Simulation summary

compound & symmetry & method & result \\
\hline
tetragonal YSc2Sb & P4_2/n & r²SCAN+rVV10 & unit cell volume 827.2 Å³; number of formula units Z 8 \\
hexagonal Cs3K3Pd2Pt & P-62m & PBE & cell volume V (Z = 1) 358.3 Å³; volume per atom 39.81 Å³ \\
VSnS2Se2 & Pm & r²SCAN+D3(BJ) & volume of the unit cell (6 atoms) 132.3 Å³ \\
monoclinic Zn16Sn16As8P23N & P2 & r²SCANh & unit cell volume (Z = 1) 1458 Å³ \\
FeIn & P4/mmm & AM05 & volume of the unit cell 31.13 Å³; number of formula units Z 1 \\
cubic HfNi4Sn & F-43m & PET-OMat-S (machine-learned potential) & volume of the unit cell 327.8 Å³; number of formula units Z 4 \\
orthorhombic Li2Ca3AgSb3 & Amm2 & r2SCAN & volume of the unit cell 447.7 Å³; number of formula units Z 2 \\
monoclinic Ag4Sn & C2/m & PBEsol & unit cell volume (10 atoms) 178.2 Å³; volume per atom 17.82 Å³ \\
rutile SnO2 & P4_2/mnm & AM05 & unit cell volume (Z = 2) 73.14 Å³ \\
orthorhombic Ba2Cu3O5 & Cmmm & HISS+SOC & cell volume V (20 atoms) 295.5 Å³ \\
monoclinic Mg3HfZr2N6 & C2/m & r2SCAN & cell volume V (24 atoms) 273.1 Å³ \\
tetragonal Mg4MnTe4Se & I-4 & r²SCAN+rVV10 & unit cell volume (Z = 2) 627.4 Å³ \\